Q: What does PET-MAD-S 1.6 (machine-learned potential) give for SnHgPb$_2$Te$_3$Se in Pm, No. 6?
A: The cell volume V (8 atoms) is 268.9 Å³.

Q: What does revPBE give for SnCsClI$_2$ in Pmmm, No. 47?
A: The unit cell volume is 234.7 Å³, the number of atoms in the cell is 5 and the volume per atom is 46.94 Å³.

Task: estimate the r2SCAN+U result for CrBiO$_4$ in Cmmm, No. 65.
Answer: unit cell volume (12 atoms) 141.2 Å³

Q: What does optB88-vdW give for AlLuCl$_6$ in C2, No. 5?
A: The volume of the conventional unit cell (Z = 2) is 401.6 Å³.